Calculated properties

Experiment gives Si (Fd-3m) a pressure slope of the gap of -14.1 meV/GPa and a bulk modulus of 98.8 GPa (300 K). We ran r2SCAN on Si clathrate VIII and found that its band gap pressure coefficient is -10.1 meV/GPa, its calculated hydrostatic deformation potential of the gap (dE_g/dlnV) is 0.87 eV, its calculated rate of change of the minimum vertical gap with the natural logarithm of volume is 0.51 eV and its bulk modulus under hydrostatic loading is 86.6 GPa. We ran r2SCAN on La1 Nb1 O6 Sr2 (P2$_{1}$/c, monoclinic) and found that its band gap pressure coefficient is 12.6 meV/GPa, its calculated hydrostatic deformation potential of the gap (dE_g/dlnV) is -1.67 eV, its calculated rate of change of the minimum vertical gap with the natural logarithm of volume is -2.28 eV and its bulk modulus under hydrostatic loading is 132 GPa. When NbS2 (phase not stated) is measured, the bulk modulus is 57 GPa. We ran r2SCAN+rVV10 on 2H-NbS$_{2}$ and found that its band gap pressure coefficient is -16.0 meV/GPa, its calculated hydrostatic deformation potential of the gap (dE_g/dlnV) is 0.59 eV, its calculated rate of change of the minimum vertical gap with the natural logarithm of volume is 0.41 eV, its d(log moment)/d(log volume) is 0.79 and its bulk modulus under hydrostatic loading is 36.8 GPa. We ran r2SCAN+rVV10 on Cu$_{2}$(NO$_{3}$)$_{4}$·5H$_{2}$O (C2/c, monoclinic) and found that its band gap pressure coefficient is -13.9 meV/GPa, its calculated hydrostatic deformation potential of the gap (dE_g/dlnV) is 0.34 eV, its calculated rate of change of the minimum vertical gap with the natural logarithm of volume is 0.34 eV, its d(log moment)/d(log volume) is 0.01 and its bulk modulus under hydrostatic loading is 24.7 GPa. When K3 Nb1 O8 (I-42m, tetragonal) is calculated with r2SCAN, the band gap pressure coefficient is 9.7 meV/GPa, the calculated hydrostatic deformation potential of the gap (dE_g/dlnV) is -0.35 eV, the calculated rate of change of the minimum vertical gap with the natural logarithm of volume is -0.65 eV and the bulk modulus under hydrostatic loading is 36.7 GPa. We ran r2SCAN on Al6 O11 Sr2 (Pnnm, orthorhombic) and found that its band gap pressure coefficient is 54.9 meV/GPa, its calculated hydrostatic deformation potential of the gap (dE_g/dlnV) is -6.63 eV, its calculated rate of change of the minimum vertical gap with the natural logarithm of volume is -6.59 eV and its bulk modulus under hydrostatic loading is 121 GPa. When K2 O6 Si2 Zn1 (C222$_{1}$, orthorhombic) is calculated with r2SCAN, the band gap pressure coefficient is 80.1 meV/GPa, the calculated hydrostatic deformation potential of the gap (dE_g/dlnV) is -4.16 eV, the calculated rate of change of the minimum vertical gap with the natural logarithm of volume is -4.15 eV and the bulk modulus under hydrostatic loading is 52.0 GPa. We ran r2SCAN+U+rVV10 on Cl6 Mn2 Sn1 (P-31m, trigonal) and found that its band gap pressure coefficient is -17.4 meV/GPa, its calculated hydrostatic deformation potential of the gap (dE_g/dlnV) is 0.71 eV, its calculated rate of change of the minimum vertical gap with the natural logarithm of volume is 0.72 eV, its d(log moment)/d(log volume) is 0.02 and its bulk modulus under hydrostatic loading is 40.9 GPa. When Ba1 O5 Zr2 (C2/m, monoclinic) is calculated with r2SCAN, the band gap pressure coefficient is -15.1 meV/GPa, the calculated hydrostatic deformation potential of the gap (dE_g/dlnV) is 1.83 eV, the calculated rate of change of the minimum vertical gap with the natural logarithm of volume is 2.45 eV and the bulk modulus under hydrostatic loading is 121 GPa. We ran r2SCAN+rVV10 on CaNTe (P21/c) and found that its band gap pressure coefficient is -134 meV/GPa, its calculated hydrostatic deformation potential of the gap (dE_g/dlnV) is 2.98 eV, its calculated rate of change of the minimum vertical gap with the natural logarithm of volume is 2.92 eV and its bulk modulus under hydrostatic loading is 22.2 GPa. We ran r2SCAN on Cd2 H2 O6 S1 (C2/c, monoclinic) and found that its band gap pressure coefficient is 37.5 meV/GPa, its calculated hydrostatic deformation potential of the gap (dE_g/dlnV) is -2.72 eV, its calculated rate of change of the minimum vertical gap with the natural logarithm of volume is -2.85 eV and its bulk modulus under hydrostatic loading is 72.5 GPa. When Ag4TiTe4 (I-42m) is calculated with r2SCAN+rVV10, the band gap pressure coefficient is -4.4 meV/GPa, the calculated hydrostatic deformation potential of the gap (dE_g/dlnV) is 0.20 eV, the calculated rate of change of the minimum vertical gap with the natural logarithm of volume is -0.66 eV and the bulk modulus under hydrostatic loading is 45.3 GPa.